According to r2SCAN, Sc$_2$Pd$_3$Sn (P-3m1, no. 164) has an average Bader volume per Sc atom of 10.6 Å^3, an average Bader volume per Pd atom of 21.6 Å^3 and an average Bader volume per Sn atom of 19.9 Å^3. At the r2SCAN+rVV10 level, Sn$_4$SbTe$_3$ (I4/mmm, no. 139) shows a σ$_{abs}$/V for a small spherical nanoparticle in water at λ = 400–700 nm of 8.1 μm²/μm³ and a σ$_{abs}$/V for a small spherical nanoparticle in water at λ = 700–1350 nm of 2.1 μm²/μm³. According to r2SCAN+rVV10, amorphous Al85Si15 oxynitride with 50% N (remark: a learned potential made the glass) has a Cahill-Pohl minimum thermal conductivity at 300 K of 1.5 W/m·K, a glass-limit thermal conductivity from Cahill's formula for T ≫ Θ$_D$ of 2.1 W/m·K, a compressional wave velocity of 8.49 km/s and a shear wave velocity of 4.91 km/s. According to r2SCAN, EuZrS3 (Pnma) has a rate of change of the band gap with pressure of 3.1 meV/GPa, a calculated hydrostatic deformation potential of the gap (dE_g/dlnV) of -0.23 eV, a calculated a$_V$ (lowest direct gap) of -0.23 eV, a volume scaling exponent of the magnetic moment of 0.04 and a bulk modulus B of 73.1 GPa. At the HSE06 level, MoTi3N4 (Pmmm) shows a calculated E$_{gap}$ of 0.00 eV. According to r2SCAN+rVV10, tetragonal MoSi$_2$(001)/tetragonal Cu$_2$CdSiTe$_4$(001) has a d$_{min}$ (film–substrate) of 2.47 Å and an interface dipole of 0.54 eV. According to r2SCAN, BaSr4Ni (C2/c) has a shear modulus μ of 8.0 GPa, a modulus of elasticity in tension of 19.8 GPa, a Poisson's ratio ν of 0.24, a theoretical density of 3.14 g/cm3, a bulk modulus B of 12.2 GPa and a universal anisotropy index A^U of 0.76. According to r2SCAN, InGa$_2$AlAs$_4$ (P3m1, no. 156) has a volume of 24.2 Å^3/atom. According to HSE06, the Si–N complex (SiY–NO) in cubic Y$_2$O$_3$ has a transition level ε(+4/+3) measured from the VBM of 1.65 eV, a transition level ε(+4/+3) measured down from the CBM of 4.00 eV, a transition level ε(+3/+2) measured from the VBM of 1.96 eV, a transition level ε(+3/+2) measured down from the CBM of 3.70 eV, a transition level ε(+2/+1) measured from the VBM of 2.03 eV and a transition level ε(+2/+1) measured down from the CBM of 3.63 eV. At the r2SCAN+rVV10 shifted to the HSE06 gap level, CaPbBr$_4$ (C2/m, no. 12) shows a static index of refraction (electronic only) of 2.00, an electronic contribution to the dielectric constant of 4.00, a real refractive index (589 nm) of 2.07, a birefringence in the long-wavelength limit of 0.088, a birefringence Δn at 589 nm of 0.099 and a V$_d$ of 19. At the PBEsol level, Y$_8$P$_4$TeSe$_3$ (Imm2, no. 44) (at 2 GPa) shows a volume of 22.8 Å^3/atom. According to r2SCAN, Zr3InN (Cmcm) has a bulk modulus B of 135 GPa. According to r2SCAN, EuAu$_2$In$_4$ (Pnma, no. 62) has a modulus of the Eu atomic spin moment with SO coupling of 6.82 Bohr magnetons. According to r2SCAN with HSE06 band edges, Al on Ho's site in HoAl3(BO3)4 (R32) has an unpaired electron count excluding 4f shells at charge 0 of 0.00, an unpaired electron count excluding 4f shells at charge -1 of 1 and an unpaired electron count excluding 4f shells at charge -2 of 0.00. At the r2SCAN with spin–orbit coupling level, holes in elpasolite Cs2KScCl6 (Fm-3m) shows a thermopower S with 1e+18 carriers/cm³ at 900 K of 830 μV K⁻¹, a thermopower S with 1e+19 carriers/cm³ at 900 K of 632 μV K⁻¹, a thermopower S with 1e+20 carriers/cm³ at 900 K of 433 μV K⁻¹ and a thermopower S with 1e+21 carriers/cm³ at 900 K of 235 μV K⁻¹. According to r2SCAN+U, Ba$_4$YU$_3$O$_{12}$ (C2/m, no. 12) has a density of states effective mass for electrons of 4.0 m₀, a N$_C$ (300 K) of 2e+20 cm⁻³, an E(next same-spin CB) − E(lowest CB) of 0.00 eV, an energy of the opposite-spin conduction band minimum above the CBM of 0.26 eV, a hole effective mass m$_p$* of 10 m₀ and a density of states effective mass of holes of 6.3 m₀. At the r2SCAN+rVV10 level, Cu$_2$MoS$_4$ (P-42m, no. 111) (at 600 K) shows a median speed of heat-carrying phonons along the lowest-κ direction of 1.3 km/s and a median lifetime of heat-carrying phonons along the direction of lowest thermal conductivity of 17 ps. At the r2SCAN with spin–orbit coupling level, negative charge carriers (e⁻) in ZnTa$_2$O$_6$ (C2/m, no. 12) shows a thermopower S with 1e+18 carriers/cm³ at 900 K of -853 μV K⁻¹, a thermopower S with 1e+19 carriers/cm³ at 900 K of -655 μV K⁻¹, a thermopower S with 1e+20 carriers/cm³ at 900 K of -457 μV K⁻¹ and a thermopower S with 1e+21 carriers/cm³ at 900 K of -258 μV K⁻¹. At the SevenNet-l3i5 (machine-learned potential) level, Ga4PAsSb2 (P-4m2) (on the lattice of In4PAsSb2) shows a wavenumber of the lowest-lying optical phonon at the Brillouin zone centre (negative if imaginary) of 51.96 cm^-1. According to r2SCAN, Nb$_8$InSb (R-3m, no. 166) has a bulk modulus B of 164 GPa. According to r2SCAN, ZrAg$_2$Zn$_3$ (P4/mmm, no. 123) has a L* value of 81, an a* coordinate in CIELAB color space of 6, a CIE b* of 16 and a chroma C* of 17. According to r2SCAN+U+rVV10, CuFeBr$_4$ (C222$_1$, no. 20) has a shortest Fe–Br distance of 2.37 Å and a shortest Cu–Br distance of 2.40 Å. According to HSE06, Rb$_2$Mn(SO$_4$)F$_3$ (P2$_1$/c, no. 14) has a largest unsigned sphere-projected magnetic moment among manganese sites of 3.27 Bohr magnetons. According to HSE06, FeCrO$_3$ (R3c, no. 161) (temperature: 300) (remark: without scattering by spins) has a BTE-calculated κ$_{latt}$ in the direction of easiest heat flow at 300 K (DFT-HSE06) of 21.81 W/m·K, a Tr(κ$_L$)/3 of the isotope-pure crystal at 300 K from the phonon Boltzmann equation with HSE06 of 20.60 W/m·K, an a-axis lattice thermal conductivity at 300 K (BTE, HSE06) of 19.85 W/m·K, a κ$_L$ along b at 300 K (BTE, HSE06) of 19.85 W/m·K and a HSE06 κ$_{ph}$(300 K) along the crystallographic c axis from the Peierls–Boltzmann equation of 21.81 W/m·K.